Simulation summary

* Ta2LaN4 (Pnma, no. 62): r²SCAN cell volume per atom 12.5 Å³/atom
* In2BaGe (Cmcm, no. 63): r²SCAN number of electrons in occupied 5p states per Ba atom 6.0, Ba 5p-band center vs. E_F (occupied states) -14.28 eV, number of electrons in occupied 5s states per In atom 1.2, In 5s-band center vs. E_F (occupied states) -5.61 eV, number of electrons in occupied 5p states per In atom 2.2, In 5p-band center vs. E_F (occupied states) -2.94 eV
* C18H20N8O2Pd (P-1, no. 2): r2SCAN+rVV10 electron m* at 5° relative to the a axis 2.4 m_0, electron effective mass at 16° from the c axis 9.0 m_0
* (110) Si7C surface (P-43m, no. 215), Si3C-terminated, with Si beneath: r²SCAN WF 4.62 eV